Calculated properties

Ca2Fe4B4ON in #65 / BEEF-vdW / conventional cell volume: 259.4 Å³ / number of atoms in the cell: 24
WC-type NbN / LDA / unit cell volume: 20.98 Å³ / number of formula units Z: 1
HfNb2CN2 in #164 / PBE / cell volume V: 67.81 Å³ / number of formula units Z: 1
ZnCd3Se2Te2 in P3m1 / SevenNet-0 (machine-learned potential) / unit cell volume: 251.1 Å³ / number of formula units Z: 1 / volume per atom: 31.38 Å³